Computed values

TiSnS4 (C2/m) by r2SCAN+rVV10 -> ΔE$_f$ -0.9 eV atom⁻¹
trigonal NaPdO$_6$Br (P312) by r2SCAN -> lowest zone-centre optic mode frequency (negative when imaginary) 163.9 cm^-1, average high-frequency dielectric constant 5.060, n$_{avg}$ (long-wavelength limit, mean over directions) 2.249
B2 KCl (Pm-3m) by r2SCAN+rVV10 -> band-gap shift per unit pressure 204 meV/GPa, calculated derivative of the band gap with respect to ln V -5.15 eV, calculated volume deformation potential of the minimum direct band gap -5.32 eV, bulk modulus (K) 25.3 GPa [measured: bulk modulus 28.7 GPa (8-coordinate, high-pressure phase)]
Rb3Pu3VS8 (R-3m) by r2SCAN+rVV10 -> ΔE$_f$ -1.7 eV atom⁻¹
Ba3Zn2Al4 (P-6m2) by r2SCAN -> average atomic basin volume of barium from Bader analysis 31.1 Å3, average atomic basin volume of zinc from Bader analysis 30.1 Å3, average atomic basin volume of aluminum from Bader analysis 30.5 Å3
monoclinic MgHf$_2$Zr$_3$N$_6$ (C2/m) by r2SCAN -> imaginary part of the interband dielectric function at 3 eV 2.3, imaginary part of the interband dielectric function at 5 eV 3.8
orthorhombic CsPbI$_3$ (Cmcm) by PET-OMat-S (machine-learned potential) -> lowest zone-centre optic mode frequency (negative when imaginary) 19.77 cm^-1
cubic ordered Sr$_{0.25}$Ca$_{0.75}$O (Pm$\bar{3}$m), F at an interstitial site by the study of a defect (r2SCAN, against HSE06's band edges) -> ΔH$_f$ of the defect at E$_F$ = E$_{VBM}$ + E$_g$/2 in its most favorable growth limit 1.86 eV, interstitial formation energy at mid-gap (elemental reference) -2.08 eV
BeZnSi2As4 (I-4), holes by r2SCAN + spin-orbit coupling -> thermoelectric power (TEP) at 300 K with doping of 1e+18 per cubic centimetre 464 uV/K, thermoelectric power (TEP) at 300 K with doping of 1e+19 per cubic centimetre 272 uV/K, thermoelectric power (TEP) at 300 K with doping of 1e+20 per cubic centimetre 119 uV/K, thermoelectric power (TEP) at 300 K with doping of 1e+21 per cubic centimetre 43 uV/K
tetragonal TaMoO$_4$ (I4$_1$md) by r2SCAN+U -> VBM offset between the two spin channels 0.47 eV, CBM offset between the two spin channels 0.23 eV
orthorhombic Ga$_2$AlN$_2$As (Imm2) by HSE06 -> DOS within ~0.2 eV of E$_F$ 0.039 states/eV per atom
tetragonal Ni$_9$CuAl$_2$ (P4/mmm) by r2SCAN -> ΔE$_f$ -0.3 eV atom⁻¹
zinc fluoride (100)/AlInP$_2$ (112) [zincblende (110)] interface by r2SCAN+rVV10 -> W$_{sep}$ 1.39 J m⁻², d$_{min}$ (film–substrate) 1.81 Å, dipole potential step across the interface -0.402 eV
Cs2MgAuAs (P4/nmm) by r2SCAN -> volumetric mass density 5.14 g/cc, energy relative to competing phases 57 meV per atom, E$_{coh}$ per atom 2.46 eV atom⁻¹
trigonal Mg$_4$HfIn$_7$ (P$\bar{3}$m1) by r2SCAN -> ρλ along the worst axis 28.9 ×10⁻¹⁶ Ω m²
orthorhombic Cs$_4$Au$_2$PBi (Amm2), with the lattice vectors of Cs$_4$Ag$_2$PBi by PBEsol -> photon energy at which the absorption coefficient reaches 10 μm⁻¹ 1.562 eV, reflectance (589 nm) 38.14 %, 589 nm refractive index 3.708, extinction coefficient κ (λ = 589 nm) 1.345, 193 nm refractive index 1.114, extinction coefficient κ (λ = 193 nm) 1.118
tetragonal BaCu$_2$V$_2$O$_8$ (I$\bar{4}$2d), at a temperature of 600 K by r2SCAN -> cubic anharmonic force as a percentage of the harmonic force at classical thermal displacements 21, percentage contribution of four-phonon processes to the scattering of heat-carrying phonons 14, wave-like tunneling share of κ$_L$ in percent 54
BaIrIn4 (Pmma) by r2SCAN -> shear modulus G 31.6 GPa, modulus of elasticity 79.6 GPa, Poisson ratio 0.26, volumetric mass density 8.51 g/cc, bulk modulus (K) 53.8 GPa, elastic anisotropy (universal index) 0.60
Cs$_2$P$_3$ (001)/hexagonal gallium nitride (10$\bar{1}$0) junction by r2SCAN+rVV10 with HSE06 band edges -> E$_v$(Cs$_2$P$_3$) - E$_v$(GaN) 2.94 eV, E$_c$(Cs$_2$P$_3$) - E$_c$(GaN) 1.13 eV
tetragonal Pt$_3$Ga (P4/mbm) by r2SCAN -> 11 component of the elastic stiffness tensor in Voigt notation 338 GPa, 12 component of the elastic stiffness tensor in Voigt notation 159 GPa, 13 component of the elastic stiffness tensor in Voigt notation 198 GPa, 33 component of the elastic stiffness tensor in Voigt notation 324 GPa, 44 component of the elastic stiffness tensor in Voigt notation 81.3 GPa, 66 component of the elastic stiffness tensor in Voigt notation 49.1 GPa
triclinic C$_{15}$H$_{17}$AuBrN$_5$ (P$\bar{1}$) by r2SCAN+rVV10 -> energy spacing of the two uppermost valence bands 0.02 eV
Mg5Ag6Cd (Immm) by PBEsol -> average volume per atom 18 Å3/atom
orthorhombic CdBeTe$_2$ (Pna2$_1$) by HSE06+D3 -> ΔE$_f$ -0.4 eV atom⁻¹
Cu2HgIn2S5 (Cm) by r2SCAN -> average volume per atom 22 Å3/atom